Simulation summary

Eliashberg theory (on r²SCAN's linear response, with PBEsol's spin-orbit correction) run on Ti₄TaN₄ (I4/m, #87) finished: Sommerfeld coefficient γ in r2SCAN, with any correction for spin-orbit coupling = 11.58 mJ/(mol K²), superconducting temperature by anisotropic Eliashberg theory in r2SCAN, with any correction for spin-orbit coupling = 2.1 K, electron-phonon coupling λ = 0.47, superconducting temperature by isotropic Eliashberg theory = 1.6 K, London penetration depth without defects in r2SCAN, with any correction for spin-orbit coupling = 72 nm, coherence length without defects in r2SCAN, with any correction for spin-orbit coupling = 205 nm
r²SCAN with the coupling to phonons run on Sc₆MgRu₅ (Immm, #71) finished: Sommerfeld coefficient γ in r2SCAN, with any correction for spin-orbit coupling = 20.60 mJ/(mol K²)
r²SCAN with the coupling to phonons run on ScB (scandium monoboride) (R3̄m, #166), spin-orbit: if heavy finished: Sommerfeld coefficient γ in r2SCAN, with any correction for spin-orbit coupling = 2.97 mJ/(mol K²)
r²SCAN with the coupling to phonons run on PdAsSe (P2₁3, #198) finished: Sommerfeld coefficient γ in r2SCAN, with any correction for spin-orbit coupling = 6.82 mJ/(mol K²)
Eliashberg theory (on r²SCAN's linear response, with PBEsol's spin-orbit correction) run on Hf₄CN₃ (R3̄m, #166) finished: Sommerfeld coefficient γ in r2SCAN, with any correction for spin-orbit coupling = 8.06 mJ/(mol K²), superconducting temperature by anisotropic Eliashberg theory in r2SCAN, with any correction for spin-orbit coupling = 7.1 K, electron-phonon coupling λ = 0.69, superconducting temperature by isotropic Eliashberg theory = 6.5 K, spread of the superconducting gap over the Fermi surface in r2SCAN, with any correction for spin-orbit coupling = 51 %, London penetration depth without defects in r2SCAN, with any correction for spin-orbit coupling = 35 nm
Eliashberg theory (on r²SCAN's linear response, with PBEsol's spin-orbit correction) run on Ta₄Al₅ (I4/mmm, #139) finished: Sommerfeld coefficient γ in r2SCAN, with any correction for spin-orbit coupling = 10.32 mJ/(mol K²), superconducting temperature by anisotropic Eliashberg theory in r2SCAN, with any correction for spin-orbit coupling = 0.0 K, electron-phonon coupling λ = 0.33, superconducting temperature by isotropic Eliashberg theory in r2SCAN, with any correction for spin-orbit coupling = 0.0 K, product of λ and the phonons' mean square energy in r2SCAN, with any correction for spin-orbit coupling = 181 meV², logarithmic mean energy of the phonons that couple = 18.2 meV
r²SCAN with the coupling to phonons run on YIn₄O₆ (I4/mmm, #139), spin-orbit: if heavy finished: Sommerfeld coefficient γ in r2SCAN, with any correction for spin-orbit coupling = 10.14 mJ/(mol K²)
Eliashberg theory (on r²SCAN's linear response, with PBEsol's spin-orbit correction) run on Hf3ZnO (Cmcm) finished: Sommerfeld coefficient γ in r2SCAN, with any correction for spin-orbit coupling = 8.93 mJ/(mol K²), superconducting temperature by anisotropic Eliashberg theory in r2SCAN, with any correction for spin-orbit coupling = 1.1 K, electron-phonon coupling λ = 0.50, superconducting temperature by isotropic Eliashberg theory = 1.0 K, spread of the superconducting gap over the Fermi surface in r2SCAN, with any correction for spin-orbit coupling = 25 %, London penetration depth without defects = 64.8 nm